Simulation summary

strontium stannate [Imma, orthorhombic], under +2.25% shear between [010] and [100] | DFT-r2SCAN (remark: without LO-TO splitting) | highest phonon wavenumber at q = 0 (without LO–TO splitting) 763 cm-1